Crystal  Symmetry  Functional  Result
Al1 Si1 Zr1  Cmcm  r²SCAN  resistivity times mean free path along worst axis 18.2 ×10⁻¹⁶ Ω m²
Ga2 Ni9 S2  I-4m2  r²SCAN  resistivity times mean free path along worst axis 30.3 ×10⁻¹⁶ Ω m²; spin polarisation of current 23 %
Ca2YPt4Ge3  P-4m2  r²SCAN  resistivity times mean free path along worst axis 29.7 ×10⁻¹⁶ Ω m²
Au8 Ca1 In3  R3m  r²SCAN  resistivity times mean free path along worst axis 15.9 ×10⁻¹⁶ Ω m²
Sr2Mg4SnGe3  P-4m2  r²SCAN  resistivity times mean free path along worst axis 366 ×10⁻¹⁶ Ω m²
Nb4 Ta4 Tc1  I4/mmm  r²SCAN  resistivity times mean free path along worst axis 10.2 ×10⁻¹⁶ Ω m²
Zr2SnN  P63/mmc  r²SCAN  resistivity times mean free path along worst axis 32.5 ×10⁻¹⁶ Ω m²
Ag3 Au2 Pt2  C2/m  r²SCAN  resistivity times mean free path along worst axis 16.7 ×10⁻¹⁶ Ω m²
Ag1 Cu7  P4/mmm  r²SCAN  resistivity times mean free path along worst axis 7.79 ×10⁻¹⁶ Ω m²
Mg4 Pd1 Pt1  C2/m  r²SCAN  resistivity times mean free path along worst axis 12.0 ×10⁻¹⁶ Ω m²
Ag1 Cr1 O6 Pu1  P-31c  r2SCAN+U  resistivity times mean free path along worst axis 79.7 ×10⁻¹⁶ Ω m²; spin polarisation of current 100 %
YSc2Ni  Immm  r²SCAN  resistivity times mean free path along worst axis 14.6 ×10⁻¹⁶ Ω m²
Al1 Rh1 Si2 Sr1  I-4m2  r²SCAN  resistivity times mean free path along worst axis 37.9 ×10⁻¹⁶ Ω m²
Ba5 Sc1 Se6  C2/m  r2SCAN+rVV10  resistivity times mean free path along worst axis 66.3 ×10⁻¹⁶ Ω m²
Ag2 Br8 Ce1 Sn1  P2/m  r2SCAN+rVV10  resistivity times mean free path along worst axis 384 ×10⁻¹⁶ Ω m²; spin polarisation of current -14 %
ordered Mg0.5Zn1.5Ag  C2/m  r²SCAN  resistivity times mean free path along worst axis 11.8 ×10⁻¹⁶ Ω m²